Ca-Pd-Sn compound CaPdSn (space group P4/nmm), lattice parameters set to CaNiSn values | PBEsol+SOC | average DOS within approximately ±0.2 eV of the Fermi level 0.610 states/eV per atom
V₄C₃As (space group P6₃/mmc) | r²SCAN | calculated VBM–CBM gap 0.00 eV
ScZr₂Ru₅Si₂ (scandium zirconium ruthenium silicide) (space group P4/mbm) | r²SCAN | unsigned quadrupole coupling constant (QCC) of Zr 17.7 MHz | frequency of the uppermost Zr NQR line 4.78 MHz | silicon electric field gradient (Vzz) 0.82 ×10²¹ V/m² | Si-site field-gradient asymmetry parameter 0.12
RhSnSb (rhodium tin antimonide) (space group P2₁/c) | r²SCAN | number of 4d electrons per rhodium atom in filled states 8.4 | mean energy of the filled rhodium 4d states measured from the Fermi level -2.62 eV | number of 5s electrons per tin atom in filled states 1.5 | mean energy of the filled tin 5s states measured from the Fermi level -7.00 eV | number of 5p electrons per tin atom in filled states 2.4 | mean energy of the filled tin 5p states measured from the Fermi level -3.05 eV
Pt6GaSn (space group P4/mmm) | r²SCAN | average atomic basin volume of platinum from Bader analysis 16.9 Å^3 | average atomic basin volume of gallium from Bader analysis 10.3 Å^3 | average atomic basin volume of tin from Bader analysis 13.4 Å^3
CuCoS₂ (copper cobalt sulfide) (space group R3̄m), (112̄0) surface plane, 8.3 Å thick layer | HISS | calculated min. direct gap 1.827 eV
Cu₂ZrTe₃ (copper zirconium telluride) (space group C2/m), substitutional Bi on the Te site (Bi_Te) (next to 2 Cu and 2 Zr), 1 out of 12 | N12 | average DOS within approximately ±0.4 eV of the Fermi level 0.259 states/eV per atom
ScW (space group P4/nmm) | r²SCAN | shortest W–W bond length 2.67 Å | minimum Sc–W interatomic distance 2.89 Å
PtSnSe (platinum tin selenide) (space group Pca2₁), electron transport | HSE06 with spin–orbit coupling | Seebeck coefficient at 900 K and a carrier concentration of 1e+18 cm⁻³ -249 uV/K | Seebeck coefficient at 900 K and a carrier concentration of 1e+19 cm⁻³ -377 uV/K | Seebeck coefficient at 900 K and a carrier concentration of 1e+20 cm⁻³ -217 uV/K | Seebeck coefficient at 900 K and a carrier concentration of 1e+21 cm⁻³ -93 uV/K
LaCuTe2 (space group P2/m) | r²SCAN+rVV10 | magnetic moment 0.00 μB/atom
Mn3Rh4Al (space group Pmmm) | r²SCAN | magnetic moment 0.00 μB/atom
ZrSnN₂ (zirconium tin nitride) (space group R3m) | HSE | volume per atom 16.6 Å^3/atom
Sn₂PbGeSe₂Te₂ (space group Pm) | rVV10 | effective mass of electrons 0.31 m_0
NaGd(SeO₄)₂ (space group P1̄) | r²SCAN | minimum Se–O interatomic distance 1.63 Å | minimum Gd–O interatomic distance 2.32 Å | minimum Na–O interatomic distance 2.34 Å
ZrAu3Zn (space group C2/m) | r²SCAN | N(EF) 0.25 per eV per atom
C5H7NO3 (space group Fdd2) | HSE | calculated direct gap Eg^dir 5.11 eV | calculated band gap with SOC 5.08 eV
Bi₆MnSe₁₀ (bismuth manganese selenide) (space group R3̄m), (0001) surface plane, outermost layer Se, subsurface Bi, Se, Bi, Se, Se, Bi and Se, from the bulk band edges | HSE | surface IP 5.76 eV
La4SnBiTe2 (space group P2/m) | r²SCAN+rVV10 | elastic modulus c44 47.2 GPa | elastic modulus c55 46.2 GPa | elastic modulus c66 32.3 GPa | elastic modulus c15 -20.7 GPa | elastic modulus c25 19.7 GPa | elastic modulus c35 -0.4 GPa
MoCd4 (space group Im-3m) | HSE | lowest zone-centre optic mode frequency (negative when imaginary) 25.26 1/cm
cubic boron arsenide (space group F4̄3m), H in an interstitial position (Hᵢ) | the study of a defect in DD-RSH-CAM (with r²SCAN's lattice and size correction) | DD-RSH-CAM formation energy of H_i⁺ at the VBM referenced to H₂ gas 2.29 eV
K₂InCl₅·H₂O (space group Pnma) | r²SCAN | effective mass of electrons 0.55 m_0
Ge₃As₆S (space group C2/m) | r²SCAN+rVV10 | mass density 4.65 g/cc | signed distance to the hull of all other phases (positive above) 16 meV per atom | cohesive energy Ec 3.46 eV per atom
CrMnGaC (chromium manganese gallium carbide) (space group P3̄m1) | r²SCAN | elastic modulus c11 295 GPa | elastic modulus c12 79.0 GPa | elastic modulus c13 86.1 GPa | elastic modulus c33 297 GPa | elastic modulus c44 121 GPa | elastic modulus c14 -3.2 GPa
MnNiAl4 (space group I41/amd) | r²SCAN | elastic shear modulus 74 GPa | E-modulus 185 GPa